formula  symmetry  case  theory  remark  result
ordered Ta0.5Nb0.5Co2  F-43m  -  vdW-DF2  -  formation energy per atom -0.2 eV atom⁻¹
Ag2CdGeO4  I-4  -  PET-MAD-S 1.6 (machine-learned potential)  -  volume 15 Å^3/atom
hexagonal CdSe (10-10) with a SrSn (010) overlayer  -  -  r²SCAN+rVV10 with HSE06 band edges  this method failed a lab check: a barrier's change between two metals on one substrate  φBn -0.36 eV; φBp 1.82 eV
La2Pd4CuSn3  P-4m2  -  DFT (r2SCAN)  -  hyperbolic bandwidth 0.00 eV; mean imaginary part of the interband dielectric function from 800 to 2500 nm 30
Pd3CrTe8  C2/m  -  r²SCAN+rVV10  -  tellurium 5p occupation number per atom 4.2; normalized first moment of the occupied Te 5p projected density of states about EF -3.22 eV
Li8IrO6  R-3  -  DFT (r2SCAN)  -  oxygen electric field gradient (Vzz) 8.90 ×10²¹ V/m²; O-site field-gradient asymmetry parameter 0.27; magnitude of the O quadrupole coupling constant 5.51 MHz; frequency of the uppermost O NQR line 1.63 MHz
Zn2SnSe4  I-4  at 600 K  r²SCAN+rVV10  -  phonon frequency below which 50% of the heat is carried 39 cm-1; phonon frequency below which 90% of the heat is carried 72 cm-1
RbK2TlBr6  R3  -  r²SCAN+rVV10 shifted to the HSE06 gap  -  direct absorption onset at α = 1 μm⁻¹ 2.99 eV; calculated onset energy in excess of the band gap Eg 0.07 eV; direct absorption onset at α = 10 μm⁻¹ 3.15 eV; absorption coefficient at 589 nm from direct transitions 0.00 per μm; η_max of an ideal 0.5 μm thick solar cell (direct transitions only) 4.4 %